## orthorhombic ZnSiN2 (Pna21), on the r2SCAN structure
DD-r²SCANH with spin-orbit coupling results
calculated energy band gap: 5.6 eV

## Ti6Co5Rh (#71)
r2SCAN results
magnetic moment at the Rh site: 0.24 Bohr magnetons

## Ta5NbC3 (#157)
PBEsol results
DOS within ~0.2 eV of E_F: 0.262 states/eV per atom
shear modulus (VRH average): 143.7 GPa
Young's modulus (Voigt–Reuss–Hill average): 365.4 GPa
stiffness matrix element C11: 484.1 GPa
stiffness matrix element C12: 163.9 GPa
stiffness matrix element C13: 147.8 GPa

## Na2BrCl (#129), 4:4 superlattice
HSE06 results
calculated energy band gap: 5.6 eV